Computed values

YSc2Al (P4/mmm) by r2SCAN -> energy above hull 65 meV/atom, cohesive energy 4.16 eV/atom, states at Fermi level 0.75 per eV per atom, unenhanced Sommerfeld coefficient 7.04 mJ/(mol K²), density 3.60 g/cm³
SnNi2Sr (Pmma) by r2SCAN -> energy above hull 119 meV/atom, cohesive energy 3.87 eV/atom, states at Fermi level 0.78 per eV per atom, unenhanced Sommerfeld coefficient 7.36 mJ/(mol K²), density 6.63 g/cm³, formation energy with spin-orbit coupling -0.280 eV/atom
CdYLa6 (R32) by a learned potential, harmonic, on a structure that the potential relaxed and DFT didn't -> ratio of the lowest phonon gap's upper edge to its lower (1 if there is no gap) by a learned potential 1, zero-point energy by a learned potential 13.6 meV per atom, vibrational entropy at 298 K by a learned potential 422.4 J/(mol K)
Pd14MnSb (P4/mmm) by r2SCAN -> energy above hull 11 meV/atom, cohesive energy 4.16 eV/atom, states at Fermi level 1.01 per eV per atom, unenhanced Sommerfeld coefficient 37.9 mJ/(mol K²), density 11.38 g/cm³, formation energy with spin-orbit coupling -0.206 eV/atom
amorphous Ge31Sb37Te27Se5 by r²SCAN+rVV10 (remark: a learned potential made the glass) -> vibrational entropy at 300 K 5.45 k_B per atom, zero-point energy 21.4 meV/atom
RhRuZr4 (P4/mmm) by r2SCAN -> energy above hull 18 meV/atom, cohesive energy 6.27 eV/atom, states at Fermi level 0.72 per eV per atom, unenhanced Sommerfeld coefficient 10.20 mJ/(mol K²), density 8.22 g/cm³
AlCuPtTi (F-43m) by PBEsol -> lowest optical phonon at the zone centre (negative if imaginary) 95.40 cm⁻¹, mean linear thermal expansion coefficient at 300 K 12.08 10⁻⁶/K, mean Grüneisen parameter at 300 K 2.363, heat capacity at constant pressure at 300 K 95.88 J/(mol K), entropy at 298.15 K 139.40 J/(mol K)
SnAu2Y5 (I4/mcm) by r2SCAN -> energy above hull 27 meV/atom, cohesive energy 4.61 eV/atom, states at Fermi level 0.99 per eV per atom, unenhanced Sommerfeld coefficient 18.72 mJ/(mol K²), density 7.45 g/cm³, formation energy with spin-orbit coupling -0.805 eV/atom
GaNi6Nb (P4/mmm) by r2SCAN -> energy above hull 0.0 meV/atom, cohesive energy 4.95 eV/atom, states at Fermi level 0.18 per eV per atom, unenhanced Sommerfeld coefficient 3.36 mJ/(mol K²), density 9.27 g/cm³
Cu3Ag2Co2 (R3m), at a pressure of 3 GPa by PBEsol+DMFT -> electronic heat capacity coefficient γ 84.91 mJ/(mol K²)
V2Mo2STe7 (P3m1), under uniaxial strain of +1% in the [0001] direction by PBEsol+DMFT -> electronic heat capacity coefficient γ 46.74 mJ/(mol K²)
K2CuC2O6 (Fdd2) by r2SCAN -> vibrational entropy (50 K) 26 J/(mol K), vibrational entropy (100 K) 80 J/(mol K), vibrational entropy (200 K) 172 J/(mol K), vibrational entropy (298 K) 239 J/(mol K), vibrational entropy (600 K) 385 J/(mol K), vibrational entropy (1000 K) 510 J/(mol K)